First-principles data

MS-PBEl predicts that tetragonal Ni<sub>4</sub>Al (I4/m, #87) has a volume of the unit cell of 108.9 Å³ and a number of atoms in the cell of 10.
SevenNet-l3i5 (machine-learned potential) predicts that orthorhombic TiZrO<sub>4</sub> (Pmn2<sub>1</sub>, #31) has a volume of the unit cell of 143.9 Å³ and a number of formula units Z of 2.
SevenNet-l3i5 (machine-learned potential) gives tetragonal Ni<sub>2</sub>AuZn (P4/mmm, #123) a volume of the unit cell of 53.88 Å³ and a number of atoms in the cell of 4.
DFT (r2SCAN) predicts that orthorhombic TaNbW<sub>2</sub>O<sub>8</sub> (Cmm2, #35) has a volume of the unit cell of 277.0 Å³, a number of atoms in the cell of 24 and a volume per atom of 11.54 Å³.
DFT (PBEsol) predicts that Sc4ZrZn5 (P4/mmm) has a volume of the unit cell of 179.4 Å³ and a number of formula units Z of 1.
rev-vdW-DF2 predicts that CsIBr2 (R-3m) has a volume of the unit cell (hexagonal axes) of 464.8 Å³ and a number of formula units Z of 3.
DFT (r2SCAN) gives AgTiF6 (I4/mmm) a volume of the unit cell (16 atoms) of 271.4 Å³.
r2SCAN+U+rVV10 predicts that monoclinic CuGe<sub>2</sub>O<sub>5</sub> (P2<sub>1</sub>/m, #11) has a volume of the unit cell of 197.6 Å³, a number of formula units Z of 2 and a volume per atom of 12.35 Å³.
r2SCAN+rVV10 predicts that tetragonal CaMgBi<sub>2</sub> (I4/mmm, #139) has a volume of the unit cell (Z = 4) of 470.7 Å³.
DFT (r2SCAN) gives AlB2-type VB<sub>2</sub> (P6/mmm, #191) a volume of the unit cell (Z = 1) of 23.25 Å³.
r2SCAN+rVV10 gives Sr₂ZnIrO₆ (#87) a volume of the unit cell of 244.4 Å³ and a number of formula units Z of 2.
MACE-MPA-0 (machine-learned potential) gives trigonal CdZnSeTe (P3m1, #156) a volume of the unit cell of 119.6 Å³, a number of formula units Z of 1 and a volume per atom of 29.89 Å³.
DFT (PBEsol) predicts that orthorhombic Zn<sub>3</sub>HgSSe<sub>2</sub>Te (Pmm2, #25) has a volume of the unit cell (8 atoms) of 194.7 Å³ and a volume per atom of 24.34 Å³.
DFT (r2SCAN) gives MgNi2Pd2Ag4 (Immm) a volume of the unit cell (18 atoms) of 272.1 Å³ and a volume per atom of 15.12 Å³.
DFT (r2SCAN) predicts that rhombohedral Sr<sub>3</sub>Ga(BO<sub>3</sub>)<sub>3</sub> (R-3, #148) has a volume of the unit cell (hexagonal axes, 96 atoms) of 1115 Å³.
SevenNet-0 (machine-learned potential) gives AgAu2N (P4/mmm) a volume of the unit cell (4 atoms) of 79.51 Å³.
MACE-MPA-0 (machine-learned potential) gives tetragonal Cs<sub>2</sub>BrI (P4/mmm, #123) a volume of the unit cell (4 atoms) of 185.4 Å³.
DFT (PBE) gives orthorhombic CdZn<sub>2</sub>O<sub>3</sub> (Imm2, #44) a volume of the unit cell of 165.2 Å³, a number of atoms in the cell of 12 and a volume per atom of 13.77 Å³.
SevenNet-l3i5 (machine-learned potential) gives rhombohedral Mo<sub>3</sub>CrN<sub>4</sub> (R-3m, #166) a volume of the unit cell (hexagonal axes) of 240.7 Å³, a number of atoms in the cell of 24 and a volume per atom of 10.03 Å³.
DFT (r2SCAN) gives orthorhombic Cs<sub>2</sub>AuI (Cmcm, #63) a volume of the unit cell (16 atoms) of 797.6 Å³ and a volume per atom of 49.85 Å³.
hybrid DFT (HSE06) gives triclinic Cd<sub>4</sub>MgSTe<sub>4</sub> (P1, #1) a volume of the unit cell of 326.7 Å³, a number of formula units Z of 1 and a volume per atom of 32.67 Å³.
PBE+U predicts that tetragonal SrTlV<sub>2</sub>F<sub>11</sub> (I4/m, #87) has a volume of the unit cell (60 atoms) of 896.4 Å³.
r2SCAN+U predicts that SrFe2(SeO3)4 (P2/m) has a volume of the unit cell (Z = 1) of 275.9 Å³.
hybrid DFT (HSE06) gives orthorhombic Zn<sub>6</sub>SSe<sub>2</sub>Te<sub>3</sub> (Aem2, #39) a volume of the unit cell (48 atoms) of 1220 Å³.